compound & symmetry & case & theory & remark & result \\
\hline
Hf-Ga compound Hf$_{2}$Ga & I4/mcm, No. 140 & - & PBEsol + spin-orbit coupling & - & maximum phonon energy 30 meV \\
Ga1 P1 S1 Si1 & P3m1, No. 156 & - & r2SCAN+rVV10 & - & splitting of the top two valence bands 1.33 eV \\
Ti-Nb-Mo compound TiNbMo$_{6}$ & Amm2, No. 38 & - & DFT-r2SCAN & - & number of electrons in occupied 3d states per Ti atom 2.8; Ti 3d-band center vs. E$_{F}$ (occupied states) -1.59 eV; number of electrons in occupied 4d states per Nb atom 4.2; Nb 4d-band center vs. E$_{F}$ (occupied states) -2.33 eV; number of electrons in occupied 4d states per Mo atom 5.2; Mo 4d-band center vs. E$_{F}$ (occupied states) -2.37 eV \\
thallium lutetium sulfide TlLuS$_{2}$ & R$\bar{3}$m, No. 166 & hole transport & HSE06 + spin-orbit coupling & - & peak relaxation-time-normalized power factor at room temperature 3.2 ×10¹⁰ W/(m K² s); peak relaxation-time-normalized power factor at 600 K 8.3 ×10¹⁰ W/(m K² s); peak relaxation-time-normalized power factor at 900 K 15 ×10¹⁰ W/(m K² s) \\
Sr$_{2}$SnO$_{4}$ (strontium orthostannate) & P2$_{1}$/c, No. 14 & uniaxial strain ∥ [010]: +1.6%, transverse dimensions constant & optB88-vdW & - & conduction-band effective mass 0.39 m_e \\
hafnium ruthenium aluminum boride Hf$_{2}$Ru$_{5}$AlB$_{2}$ & P4/mbm, No. 127 & - & DFT-r2SCAN & - & unscreened Drude plasma frequency ħω_p 3.67 eV; minimum unscreened plasma energy over polarizations 2.71 eV; lowest bulk plasmon energy 22.69 eV; solar absorptivity of the opaque material 49 %; T$_{lum}$ (film thickness 10 nm) 28 %; hyperbolic bandwidth 0.00 eV \\
Th-Mn-Al compound ThMn$_{4}$Al$_{8}$ & I4/mmm, No. 139 & - & DFT-r2SCAN & - & ⟨q$_{Bader}$⟩(Th) 1.41 e; ⟨q$_{Bader}$⟩(Mn) -0.92 e; ⟨q$_{Bader}$⟩(Al) 0.28 e \\
amorphous Hf$_{18.18}$Si$_{18.18}$N$_{18.18}$O$_{45.45}$ (at.%) & - & As incorporated on the Si site, avg. over sites & DFT-HSE06 & this method failed its lab check in oxides; a learned potential made the glass & Anderson effective correlation energy U for the 0 charge state -1.86 eV \\
La1 O2 Te1 Y1 & I4mm, No. 107 & - & DFT-PBEsol & - & softest optical mode frequency at q = 0 (negative if unstable) 73.88 1/cm; direction-averaged optical dielectric constant 7.231; mean κ$_{lat}$ (T = 300 K) 6.516 W/m·K; basal-plane (⊥ c) lattice thermal conductivity at room temperature 8.142 W/m·K; isotopically pure lattice thermal conductivity κ$_{pure}$ at room temperature, averaged over x, y and z 6.650 W/m·K; directionally averaged long-wavelength refractive index 2.689 \\
BaMnSnSb & Cmcm & - & DFT-HSE06 & - & density of states N(E) averaged over approximately E$_{F}$ ± 0.2 eV 0.264 states/eV per atom; spin polarization near the Fermi level 0.32 %; largest single-site spin moment (m$_{max}$) 4.531 μ_B \\
barium cobalt nitride BaCo$_{2}$N$_{2}$ & P$\bar{3}$m1, No. 164 & - & DFT-r2SCAN & - & maximum atomic magnetic moment μ$_{max}$ 1.85 μ_B; J$_{s}$ 0.00 T; abs((N_↑ − N_↓)/(N_↑ + N_↓)) at E$_{F}$ 0.00 %; min(E$_{non}$-FM) − E$_{FM}$ -182 meV per magnetic atom \\
BaPd2In3 & Cmcm & - & DFT-r2SCAN & - & SC gap 0.11 meV; London penetration depth λ$_{L}$ 68 nm; coherence length in the superconducting state 580 nm; electronic specific heat coefficient γ including electron-phonon enhancement 12 mJ/(K² mol of formula units); N(E$_{F}$) for both spins 0.54 per eV per atom; unscreened plasma frequency 3.6 eV \\
Sc2CuAl & Amm2 & - & DFT-r2SCAN & - & plasma frequency 3.55 eV; Fermi velocity v$_{F}$ (rms) 3.59 ×10⁵ m/s; figure of merit ρ$_{0λ}$ 15.2 ×10⁻¹⁶ Ω m²; plasma frequency along the direction where it is lowest 2.67 eV; largest principal plasma frequency 4.71 eV; product of resistivity and electron mean free path along the most favourable axis 9.73 ×10⁻¹⁶ Ω m² \\
Mg4Sb2O9 & P-3c1 & - & DFT-r2SCAN & - & shear modulus 91.4 GPa; Young modulus 230 GPa; Poisson's ratio (μ) 0.25; crystallographic density D$_{x}$ 4.98 g/cm^3; bulk modulus B 156 GPa; universal anisotropy index A^U 0.10 \\
PdSe2O5 & C2/c & interstitial O & DFT-HSE06 & further charges may be stable & ε(-/2-) − E$_{v}$ 1.32 eV; E$_{c}$ − ε(-/2-) 1.54 eV \\
rhombohedral Bi$_{3}$Se$_{4}$(0001)/tetragonal SnO$_{2}$(101) & - & - & r2SCAN+rVV10 with HSE06 band edges & this method failed a lab check: a barrier's change between two metals on one substrate & Schottky barrier Φ$_{n}$ -0.0415 eV; Schottky barrier Φ$_{p}$ 2.89 eV \\
Sr2IrPd3Sn4 & P-4m2 & - & DFT-r2SCAN & - & zz component of the Sr electric-field-gradient tensor in its principal axis system -0.96 ×10²¹ V/m²; η$_{Q}$(Sr) 0.59; Sr quadrupolar coupling magnitude 7.08 MHz; highest zero-field quadrupole resonance frequency of the Sr nuclei 1.15 MHz \\
HfSi$_{2}$/AlP(001) & - & - & r2SCAN with HSE06 band edges & this method failed a lab check: a barrier's change between two contacts on one III–V crystal; this method failed a lab check: a barrier's change between two nitrides or other such compounds on Si or Ge & Schottky barrier Φ$_{n}$ 0.58 eV; Schottky barrier Φ$_{p}$ 1.67 eV \\
cubic IrZrSr2O6 & Fm-3m & - & DFT-r2SCAN & - & total spin moment M$_{spin}$ with spin–orbit coupling (SOC) 0.28 μB per formula unit \\
iron iridium gallium germanide Fe$_{4}$Ir$_{2}$GaGe & P$\bar{4}$m2, No. 115 & - & DFT-r2SCAN & - & on-site magnetic moment m_Ir 0.36 μ_B; on-site magnetic moment m_Ga -0.05 μ_B; on-site magnetic moment m_Ge -0.04 μ_B \\
Lu2Cu2O5 & Pna21 & - & r2SCAN and HSE06 & - & C44 54.5 GPa; C55 78.2 GPa; C66 36.2 GPa \\
thallium cadmium manganese bromide TlCd$_{2}$MnBr$_{8}$ & P$\bar{1}$, No. 2 & - & r2SCAN+U+rVV10 shifted to the HSE06 gap & - & refractive index n (λ → ∞) 2.57; high-frequency dielectric constant ε$_{∞}$ 6.59; index of refraction n for 589 nm light 1.60; birefringence in the long-wavelength limit 0.820; 589 nm birefringence 0.695; E$_{onset}$ (direct absorption, α = 1/μm) 0.84 eV \\
palladium chromium selenide PdCr$_{2}$Se$_{4}$ & Fd$\bar{3}$m, No. 227 & - & DFT-r2SCAN & - & ⟨q$_{Bader}$⟩(Pd) 0.20 e; ⟨q$_{Bader}$⟩(Cr) 1.22 e; ⟨q$_{Bader}$⟩(Se) -0.66 e \\
titanium iron nitride Ti$_{2}$FeN & R$\bar{3}$m, No. 166 & - & DFT (LDA) & - & cell volume per atom 11.0 Å3/atom \\
Ca-Mg-Ag compound CaMgAg$_{5}$ & I$\bar{4}$m2, No. 119 & - & DFT-r2SCAN & - & shear modulus 23.6 GPa; Young modulus 63.8 GPa; Poisson's ratio (μ) 0.35; crystallographic density D$_{x}$ 7.24 g/cm^3; bulk modulus B 71.6 GPa; universal anisotropy index A^U 0.67 \\
Ca2SnSe3 & P-3m1 & - & DFT-HSE06 & - & computed energy band gap 1.88 eV \\
Rh-Zn-Bi compound Rh$_{3}$Zn$_{2}$Bi & P$\bar{3}$m1, No. 164 & - & WC & - & computed energy band gap 0.00 eV \\
zinc chromium nitride ZnCrN$_{2}$ & Pna2$_{1}$, No. 33 & - & DFT-r2SCAN & - & Zn a-axis RMS displacement at 298 K 0.079 Å; rms displacement of Zn along the b axis at 298 K 0.078 Å; rms vibrational amplitude of zinc in the c direction at 298 K 0.078 Å; Cr a-axis RMS displacement at 298 K 0.063 Å; rms displacement of Cr along the b axis at 298 K 0.064 Å; rms vibrational amplitude of chromium in the c direction at 298 K 0.065 Å \\
La-Y-Co compound La$_{3}$YCo & C2/m, No. 12 & - & DFT-r2SCAN & - & zz component of the Y electric-field-gradient tensor in its principal axis system 5.50 ×10²¹ V/m²; η$_{Q}$(Y) 0.60; zz component of the Co electric-field-gradient tensor in its principal axis system 13.4 ×10²¹ V/m²; η$_{Q}$(Co) 0.10; Co quadrupolar coupling magnitude 136 MHz; highest zero-field quadrupole resonance frequency of the Co nuclei 29.2 MHz \\
tetragonal LaOF & P4/nmm & - & DFT-r2SCAN & - & centroid of the La-projected phonon DOS 146 1/cm; centroid of the O-projected phonon DOS 377 1/cm; centroid of the F-projected phonon DOS 230 1/cm \\
Pt-Zn-Al compound Pt$_{2}$ZnAl & P4/mmm, No. 123 & - & DFT-r2SCAN & - & cell volume per atom 14.3 Å3/atom \\
O2 Sc1 Se1 Y1 & P2$_{1}$/m, No. 11 & H in an interstitial position, in the growth limit that most favours this defect & r2SCAN with HSE06 band edges & - & formation energy (charge +1, Fermi level at VBM) 0.19 eV; formation energy (charge 0, Fermi level at VBM) 2.60 eV; formation energy (charge -1, Fermi level at VBM) 3.53 eV \\